Simulation summary

Within r²SCAN, orthorhombic KICl₂ [Amm2, No. 38] is found to have a total magnetic moment of 0.00 μB per formula unit.
trigonal YbMn₂Sb₂ [P3̄m1, No. 164] was studied in WC, where its net moment equals 0.00 μB/formula unit.
tetragonal Hf₂CoCuSn₂ [I4̄2d, No. 122] was studied in r²SCAN, where its net moment equals 0.00 μB/formula unit.
Within r2SCAN+rVV10, stannite-type Cu₂HgSnTe₄ is found to have a net magnetic moment of 0.00 μB/formula unit.
Within r²SCAN, tetragonal FeCo₂Ga₅ [P4₂/m, No. 84] is found to have a total spin moment of 3.98 μB per formula unit.
orthorhombic NiPd₂ [Immm, No. 71] was studied in GGA-PBEsol, where its magnetic moment per formula unit equals 1.49 μB.
Within r²SCAN, CsCuZrTe3 [Cmcm] is found to have a magnetic moment of 0.00 μB per formula unit.
Within GGA-PBE, cubic Ba₃BiO [Pm3̄m, No. 221] is found to have a magnetic moment of 0.00 μB per formula unit.
Within RPBE, C15 YFe₂ [Fd3̄m, No. 227] is found to have a total spin moment of 3.53 μB per formula unit.
AgScP2Se6 [P-31c] was studied in r2SCAN+D4, where its total magnetic moment per formula unit equals 0.00 μB.
tetragonal V₃Fe₂C₂ [I4/mmm, No. 139] was studied in r²SCAN, where its magnetic moment equals 3.02 μB per formula unit.
Within GGA-PBEsol, orthorhombic LaYCo₂ [Amm2, No. 38] (remark: other calculations of this phase find no net moment) is found to have a total magnetic moment of 1.00 μB/formula unit.